When a (021) slab of Y₂Ir₃Si₅ (Ibam, No. 72) (top layer Y₂Ir₃Si₅, then Y₂Ir₃Si₅) is calculated with r2SCAN meta-GGA, the outward displacement of the outermost Y atoms relative to the slab centre is -0.11 Å.

When NbMo (Pm-3m, No. 221) is calculated with r2SCAN meta-GGA, the shear modulus G is 77 GPa and the modulus of elasticity is 207 GPa.